Simulation summary

## HfIn2Ga (#119)
HSE results
bulk modulus: 91 GPa

## NaAg2LaP2 (#164)
PET-OMAD-S (machine-learned potential) results
remark: without LO-TO splitting
highest zone-center phonon frequency: 262 cm-1

## Sr2Nb2O7 (Cmcm)
r²SCAN shifted to the HSE06 gap results
refractive index at 589 nm (along a): 2.13
refractive index at 589 nm (along b): 2.10
refractive index at 589 nm (along c): 2.17
experiment: Sr2Nb2O7 (Cmc21): refractive index = 2.16 (at 589 nm, middle principal value)

## Ca8Ir2Sn (#5)
r²SCAN results
mean Bader basin volume (Ca): 20.8 Å³
mean Bader basin volume (Ir): 58.8 Å³
mean Bader basin volume (Sn): 62.2 Å³

## TbY2Si6 (#166)
GGA-PBEsol results
remark: not the ground state
net magnetic moment: 0.60 μB/atom

## monoclinic Ba2ZnO3 (001)/cubic barium oxide (100) junction
r²SCAN+rVV10 results
work of separation: 0.583 J/m²
shortest distance across: 2.58 Å
interface dipole: 0.489 eV

## ordered Ba0.75Sr0.25 (#71)
r²SCAN results
cohesive energy: 1.99 eV/atom
density: 3.23 g/cm³

## Ba6Re2ON6 (#148)
r²SCAN results
energy above hull: 2 meV/atom
cohesive energy: 5.07 eV/atom
density: 6.48 g/cm³
formation energy with spin-orbit coupling: -1.140 eV/atom

## KFe2Al3Si2O10(OH)2 (#1)
r²SCAN+U results
mean Bader charge (K): 0.89 e
mean Bader charge (Fe): 1.48 e
mean Bader charge (Al): 2.58 e
mean Bader charge (H): 0.59 e
mean Bader charge (Si): 3.33 e
mean Bader charge (O): -1.62 e

## SnFe3Ge2 (#191), [11-20] axis strained uniaxially by -1.5%
SevenNet-l3i5 (machine-learned potential) results
lowest optical phonon at the zone centre (negative if imaginary): 45.30 cm⁻¹

## MnInWO6 (#102)
r²SCAN + SOC results
orbital moments (spins along c, Mn): -0.007 μB
orbital moments (spins along c, W): -0.010 μB
orbital moments (spins along a, W): -0.014 μB

## AgAl2Te3I (#8)
HSE results
remark: doubtful
hole mass (harmonic mean over directions): 0.619 m_e

## YRuPdSi2 (#119), neutral interstitial hydrogen atom, relative to the pure elements, supercell of 25 atoms
PET-MAD-S 1.6 (machine-learned potential) results
formation energy: 0.24 eV

## AgBi2TaO6 (P21/c)
r²SCAN results
bulk modulus: 76 GPa

## Ba5Cu2Ga (#140)
r²SCAN results
resistivity times mean free path along worst axis: 46.9 ×10⁻¹⁶ Ω m²
spin polarisation of current: 7 %

## GaCr4Se8 (#216)
r²SCAN results
log moment slope with log volume: 0.55
hydrostatic bulk modulus: 56.5 GPa

## vasilite (Pd16S7)
r²SCAN results
vibrational free energy (50 K): 32 meV/atom
vibrational free energy (100 K): 28 meV/atom
vibrational free energy (200 K): 8 meV/atom
vibrational free energy (298 K): -23 meV/atom
vibrational free energy (600 K): -159 meV/atom
vibrational free energy (1000 K): -398 meV/atom

## TiW2 (#194)
LDA results
density of states within about 0.4 eV of the Fermi level: 0.601 states/eV per atom

## Sm2OSeF2 (#176)
HSE results
remark: 4f levels left out
computed least direct gap: 3.73 eV

## orthorhombic Te2SO7 (110)/orthorhombic tin sesquisulfide (001) stack
r²SCAN+rVV10 with HSE06 band edges results
valence offset (film less substrate): -2.58 eV
conduction offset (film less substrate): 1.02 eV

## YFeAl5 (#123)
r²SCAN results
largest atomic moment: 1.73 μB
magnetisation: 0.00 T
size of the spin polarisation at Fermi level: 0.00 %

## ordered Hf0.5Zr0.5Se1.5Te0.5 (#12), 2D form, 2 ML
PET-OMat-S+D3(BJ) (machine-learned potential) results
cleavage energy: 0.44 J/m2

## olivine-type Li2ZnBr4
r²SCAN results
elastic constant (C44): 9.9 GPa
elastic constant (C55): 9.1 GPa
elastic constant (C66): 9.9 GPa

## Ba2CrNbO6 (Fm-3m)
r²SCAN+U shifted to the HSE06 gap results
onset of direct absorption at 10 per μm: 4.52 eV
direct absorption at 589 nm: 0.00 per μm
efficiency of an ideal solar cell 0.5 μm thick by direct absorption: 0.0 %